Simulation summary

| compound | space group | method | magnetic moment [μB/formula unit] |
|---|---|---|---|
| cubic cobalt monogermanide (CoGe) | Pm-3m | GGA-PBEsol | 0.74 |